AlSb (F-43m), Fe substituting for Al, 1 in 27 / HSE06 hybrid DFT / total magnetization of the cell: 5 μ_B / maximum local spin moment: 3.823 μ_B
zircon-type lutetium orthovanadate (I41/amd), substitutional silver on the lutetium site, 1 out of 6 / GGA-PBEsol (remark: doubtful: the moment doesn't fit the electron count, so bands are partly filled on this k-mesh) / total magnetization of the cell: 1.186 μ_B / maximum local spin moment: 0.321 μ_B
hexagonal LiO (P63/mmc), Cr substituting for Li (site 1 of 2), 1 in 36 / WC / total magnetization of the cell: 3 μ_B / maximum local spin moment: 1.395 μ_B
monoclinic Nb1 O5 Ta1 (C2), neutral niobium vacancy, simulation box of 28 atoms / mTASK / total magnetization of the cell: 0.999 μ_B / maximum local spin moment: 0.476 μ_B
orthorhombic Ge1 Rb2 Zn1 (Cmcm), neutral rubidium self-interstitial, simulation box of 32 atoms / PBE0 (remark: doubtful) / total magnetization of the cell: 1 μ_B
orthorhombic Cs1 H6 Li2 N3 (Cmcm), substitutional germanium on the nitrogen site (5-fold site), 1 out of 12 / TASK / total magnetization of the cell: 0.999 μ_B / maximum local spin moment: 0.398 μ_B
orthorhombic Mg1 Ra2 Sb2 (Ibam), substitutional germanium on the antimony site, 1 out of 12 / GGA-PBEsol (remark: doubtful: it relaxed to a cell whose proportions differ from the given one's by over 8%) / total magnetization of the cell: 1 μ_B / maximum local spin moment: 0.247 μ_B
triclinic As1 Au1 S4 (P-1), substitutional germanium on the arsenic site, 16.7% Ge-doped / TM (remark: doubtful) / total magnetization of the cell: 0.251 μ_B / maximum local spin moment: 0.053 μ_B
monoclinic Cu1 In5 Se8 (C2), neutral indium vacancy (site 2 of 4), simulation box of 28 atoms / PBEsol+D3 (remark: doubtful) / total magnetization of the cell: 0.499 μ_B / maximum local spin moment: 0.126 μ_B
trigonal Hf1 Pt1 S6 Zr1 (P3m1), neutral sulfur vacancy (site 3 of 6), simulation box of 36 atoms / rVV10 (remark: doubtful: the cell isn't fully relaxed) / total magnetization of the cell: 1.139 μ_B / maximum local spin moment: 0.121 μ_B
LiCa2ReO6 (C2/m), neutral Li vacancy, 40-atom cell / MVS / total magnetization of the cell: 0.979 μ_B / maximum local spin moment: 0.062 μ_B
Na2SO3 (P-3), neutral Na-on-S antisite, 36-atom cell / DFT-LDA / total magnetization of the cell: 3 μ_B / maximum local spin moment: 0.969 μ_B
tetragonal Nb1 Ni1 O4 (I41md), neutral oxygen vacancy (next to 1 Nb and 2 Ni), simulation box of 36 atoms / r2SCAN meta-GGA / total magnetization of the cell: 8 μ_B / maximum local spin moment: 1.425 μ_B
cubic H1 La1 O1 (F-43m), substitutional phosphorus on the oxygen site, 1 out of 8 / GGA-PBEsol / total magnetization of the cell: 0.928 μ_B / maximum local spin moment: 0.383 μ_B
tetragonal Ag2 B1 Ga1 O4 (I-4), substitutional nickel on the silver site (site 2 of 2), 25% Ni-doped / r2SCAN meta-GGA / total magnetization of the cell: 1.042 μ_B / maximum local spin moment: 1.060 μ_B
orthorhombic lanthanum cuprate (Cmce), substitutional manganese on the copper site, 1 out of 4 / HSE06 hybrid DFT / total magnetization of the cell: 4 μ_B / maximum local spin moment: 4.140 μ_B
orthorhombic Nb1 O5 V1 (Pnma), substitutional gold on the vanadium site, 1 out of 4 / vdW-DF-cx (remark: doubtful) / total magnetization of the cell: 0.000 μ_B
layered hexagonal MgMoN2, substitutional manganese on the magnesium site, 5.56% Mn-doped / GGA-PBEsol / total magnetization of the cell: 5 μ_B / maximum local spin moment: 3.886 μ_B
tetragonal H4 I1 P1 (P4/nmm), substitutional germanium on the phosphorus site, 1 out of 8 / optB86b-vdW (remark: doubtful: the moment doesn't fit the electron count, so bands are partly filled on this k-mesh) / total magnetization of the cell: 0.710 μ_B / maximum local spin moment: 0.052 μ_B
monoclinic Cd2 P4 Sr3 (C2/m), substitutional silicon on the phosphorus site (8-fold site), 1 out of 16 / DFT-LDA (remark: doubtful) / total magnetization of the cell: 0.001 μ_B / maximum local spin moment: 0.000 μ_B
wolframite-type scandium niobate (P2/c), substitutional cerium on the scandium site, 1 out of 4 / MVS / total magnetization of the cell: 1.004 μ_B / maximum local spin moment: 0.959 μ_B
CoPt7 (Fm-3m), Ir substituting for Co, 1 in 4 / GGA-PBEsol (remark: doubtful) / total magnetization of the cell: 11.14 μ_B
tetragonal O4 Sn2 Ti1 (P42/mbc), substitutional palladium on the tin site, 1 out of 8 / r2SCAN meta-GGA / total magnetization of the cell: 0.001 μ_B / maximum local spin moment: 0.000 μ_B
AsSe2, neutral As vacancy in a sheet, 30-atom cell / r2SCAN+D3(BJ)-ATM (remark: doubtful) / total magnetization of the cell: 0.500 μ_B / maximum local spin moment: 0.054 μ_B